DFT-r2SCAN predicts that Al4PdRuY2 (Amm2, orthorhombic) has a real part ε1 of the complex permittivity for 633 nm light of -2.8 and an imaginary part of the dielectric function at 633 nm of 16.
r²SCAN+rVV10 gives In3BiTe2 (I4/mmm, tetragonal) a real part ε1 of the complex permittivity for 633 nm light of -5.4 and an imaginary part of the dielectric function at 633 nm of 25.
DFT-r2SCAN predicts that RhBa4O (Cmcm, orthorhombic) has a real part ε1 of the complex permittivity for 633 nm light of 2.8 and an imaginary part of the dielectric function at 633 nm of 8.9.
DFT-r2SCAN predicts that Ti4YN6 (Cmcm, orthorhombic) has a real part ε1 of the complex permittivity for 633 nm light of 10 and an imaginary part of the dielectric function at 633 nm of 2.3.
DFT-r2SCAN predicts that Au2AgBa2 (Immm, orthorhombic) has a real part ε1 of the complex permittivity for 633 nm light of -4.9 and an imaginary part of the dielectric function at 633 nm of 12.
DFT-r2SCAN gives B2 CoAl (Pm-3m) an imaginary part of the dielectric function at 633 nm of 19.
DFT-r2SCAN predicts that Ga2Cu4Hf3 (C2/m, monoclinic) has a real part ε1 of the complex permittivity for 633 nm light of -2.4 and an imaginary part of the dielectric function at 633 nm of 16.
DFT-r2SCAN predicts that TiVB4 (P6/mmm) has a real part ε1 of the complex permittivity for 633 nm light of 1.5 and an imaginary part of the dielectric function at 633 nm of 18.
r²SCAN+rVV10 gives BiCa2Ba2SbN (I4mm, tetragonal) a real part ε1 of the complex permittivity for 633 nm light of 6.0 and an imaginary part of the dielectric function at 633 nm of 1.2.
DFT-r2SCAN predicts that delafossite RhPdO2 has a real part ε1 of the complex permittivity for 633 nm light of 4.6 and an imaginary part of the dielectric function at 633 nm of 10.
DFT-r2SCAN gives Al9Pt4Sc11 (Cmmm, orthorhombic) a real part ε1 of the complex permittivity for 633 nm light of -0.04 and an imaginary part of the dielectric function at 633 nm of 24.
DFT-r2SCAN gives SnMoHf (I4mm, tetragonal) a real part ε1 of the complex permittivity for 633 nm light of 17 and an imaginary part of the dielectric function at 633 nm of 28.
DFT-r2SCAN gives IrNiZr4 (I422, tetragonal) a real part ε1 of the complex permittivity for 633 nm light of -4.0 and an imaginary part of the dielectric function at 633 nm of 24.
DFT-r2SCAN gives ordered BaAu2Sn1.5Ge0.5 (P-4m2, tetragonal) a real part ε1 of the complex permittivity for 633 nm light of -4.8 and an imaginary part of the dielectric function at 633 nm of 15.
r²SCAN+rVV10 predicts that Bi4As3Se (Pm) has a real part ε1 of the complex permittivity for 633 nm light of -22 and an imaginary part of the dielectric function at 633 nm of 52.
DFT-r2SCAN predicts that Rh9MoSc2 (P4/mmm, tetragonal) has a real part ε1 of the complex permittivity for 633 nm light of -14 and an imaginary part of the dielectric function at 633 nm of 38.
r²SCAN+rVV10 predicts that L10 AgSbTe2 has a real part ε1 of the complex permittivity for 633 nm light of -21 and an imaginary part of the dielectric function at 633 nm of 9.6.
DFT-r2SCAN gives Ca2ZnAl2 (Immm) a real part ε1 of the complex permittivity for 633 nm light of -6.9 and an imaginary part of the dielectric function at 633 nm of 16.
DFT-r2SCAN predicts that AgIrMg4La2 (Amm2, orthorhombic) has a real part ε1 of the complex permittivity for 633 nm light of -5.7 and an imaginary part of the dielectric function at 633 nm of 21.
DFT-r2SCAN predicts that ZnAu (I4_1/amd, tetragonal) has a real part ε1 of the complex permittivity for 633 nm light of -22 and an imaginary part of the dielectric function at 633 nm of 26.
DFT-r2SCAN gives Mo2Nb2Zr (Cmcm, orthorhombic) a real part ε1 of the complex permittivity for 633 nm light of -4.6 and an imaginary part of the dielectric function at 633 nm of 27.
DFT-r2SCAN gives CuSbSe (P2_13, cubic) a real part ε1 of the complex permittivity for 633 nm light of -0.41 and an imaginary part of the dielectric function at 633 nm of 17.
DFT-r2SCAN predicts that In2RuY4 (C2/m, monoclinic) has a real part ε1 of the complex permittivity for 633 nm light of -1.8 and an imaginary part of the dielectric function at 633 nm of 17.
DFT-r2SCAN predicts that TiMn2Fe (F-43m) has a real part ε1 of the complex permittivity for 633 nm light of -0.76 and an imaginary part of the dielectric function at 633 nm of 30.